Q: What does DFT (r2SCAN) give for rhombohedral Ti-Cu-Ga compound Ti4Cu3Ga [R-3m]?
A: The unit cell volume (hexagonal axes, 24 atoms) is 352.6 Å³ and the volume per atom is 14.69 Å³.

Q: What does DFT-PBEsol give for trigonal Cs-Ag compound Cs7Ag3 [P-3m1]?
A: The unit cell volume is 792.6 Å³ and the number of atoms in the cell is 10.

Q: What does B3LYP give for NaNO2 [Imm2]?
A: The unit cell volume (8 atoms) is 109.3 Å³.

Q: What does DFT (r2SCAN) give for tetragonal Pt5NiPdSi2 (platinum nickel palladium silicide) [I-4m2]?
A: The unit cell volume is 285.3 Å³ and the number of atoms in the cell is 18.

Q: What does SevenNet-l3i5 (machine-learned potential) give for Mg5S4Te [I4/m]?
A: The volume of the conventional unit cell is 390.4 Å³, the number of formula units Z is 2 and the volume per atom is 19.52 Å³.

Q: What does MACE-MPA-0 (machine-learned potential) give for orthorhombic FePSe [Pmn2_1] (remark: doubtful: it relaxed to a cell whose proportions differ from the given one's by over 8%)?
A: The unit cell volume is 85.37 Å³, the number of atoms in the cell is 6 and the volume per atom is 14.23 Å³.

Q: What does DFT (r2SCAN) give for orthorhombic ZnAlAsS [Pmn2_1]?
A: The cell volume V is 169.5 Å³ and the number of atoms in the cell is 8.

Task: estimate the DFT-PBEsol result for rhombohedral Zr-Sc-Mo-Cr compound ZrSc3Mo6Cr2 [R3m].
Answer: unit cell volume (hexagonal axes) 607.0 Å³ and number of formula units Z 3

Task: estimate the PET-OMat-S (machine-learned potential) result for Ti2Li [P63/mmc].
Answer: volume of the unit cell 97.53 Å³ and number of atoms in the cell 6

Task: estimate the SevenNet-l3i5 (machine-learned potential) result for tetragonal MgAlSi (magnesium aluminum silicide) [P4/nmm].
Answer: cell volume 109.0 Å³, number of atoms in the cell 6 and volume per atom 18.16 Å³

Q: What does MACE-MPA-0 (machine-learned potential) give for rhombohedral Sr3La4O9 (strontium lanthanum oxide) [R3]?
A: The conventional cell volume (hexagonal axes, 48 atoms) is 905.6 Å³ and the volume per atom is 18.87 Å³.

Task: estimate the DFT (r2SCAN) result for orthorhombic tantalum(V) oxide [Pbam].
Answer: cell volume V (14 atoms) 242.1 Å³ and volume per atom 17.29 Å³